Computed values

LAK predicts that Cd3Zn in Pm-3m has a conventional cell volume of 88.60 Å³, a number of formula units Z of 1 and a volume per atom of 22.15 Å³.
DFT (r2SCAN) predicts that Cd2 In1 Li1 Te4 in I-42m has a unit-cell volume of 548.5 Å³, a number of atoms in the cell of 16 and a volume per atom of 34.28 Å³.
GFN1-xTB (tight binding) gives Ga2 In1 P3 in R3 a cell volume (hexagonal axes, Z = 6) of 843.7 Å³.
SevenNet-0 (machine-learned potential) predicts that Al1 Mg3 Sr4 in P4/mmm has a cell volume V of 282.7 Å³, a number of formula units Z of 1 and a volume per atom of 35.34 Å³.
r2SCAN+SOC predicts that Ag1 Al4 Au3 La2 in P-4m2 has a conventional cell volume (10 atoms) of 207.5 Å³ and a volume per atom of 20.75 Å³.
vdW-DF2 predicts that tetragonal scheelite BiVO4 in I41/a has a conventional cell volume of 337.8 Å³, a number of atoms in the cell of 24 and a volume per atom of 14.08 Å³.
HSE06+D3 predicts that mercury dichloride in Fm-3m has a unit cell volume of 282.9 Å³ and a number of atoms in the cell of 12.
DFT-PBE gives Ge3 Ru2 in P-3m1 a volume of the unit cell (Z = 1) of 80.46 Å³.
PET-OMAD-S (machine-learned potential) gives C4 Si2 V1 W1 in P3m1 a cell volume (Z = 1) of 89.04 Å³ and a volume per atom of 11.13 Å³.
MS-B86bl predicts that TiMo2Cu in P4mm has a volume of the conventional unit cell of 59.21 Å³, a number of formula units Z of 1 and a volume per atom of 14.80 Å³.
PBE+D3(BJ) predicts that Sb2 Se1 Te2 in R3m has a cell volume (hexagonal axes, Z = 3) of 442.9 Å³.
DFT (LDA) predicts that In3AlP3As in R3m has a volume of the conventional unit cell (hexagonal axes, 24 atoms) of 581.9 Å³.